| crystal | symmetry | theory | density [g/cm³] | cohesive energy [eV/atom] | states at Fermi level [per eV per atom] |
|---|---|---|---|---|---|
| Zr5Sb4 | P63/mcm, no. 193 | DFT (r2SCAN) | 7.82 | 5.07 | 0.70 |